Calculated properties

At the r2SCAN level, La6ScAg5 (No. 65) shows an ωp of 2.44 eV, an RMS Fermi velocity of 3.01 ×10⁵ m/s, a ρ0 × λ of 26.6 ×10⁻¹⁶ Ω m², a minimum unscreened plasma frequency of 2.31 eV, a maximum plasma frequency of 2.62 eV and a figure of merit ρλ along the optimal transport axis of 24.1 ×10⁻¹⁶ Ω m².